formula  symmetry  case  functional  result
Ca-Au-Ga compound Ca2Au3Ga  Cm  -  DFT (r2SCAN)  reflectivity for light of wavelength 450 nm 56 %; reflectivity for light of wavelength 550 nm 49 %; reflectivity for light of wavelength 633 nm 54 %; reflectivity for light of wavelength 650 nm 54 %
Ag6AsS6Sb  R3  electron transport  HSE06+SOC  maximum PF/τ at 300 K 8.5 ×10¹⁰ W/(m K² s); maximum PF/τ at 600 K 26 ×10¹⁰ W/(m K² s); maximum PF/τ at 900 K 40 ×10¹⁰ W/(m K² s)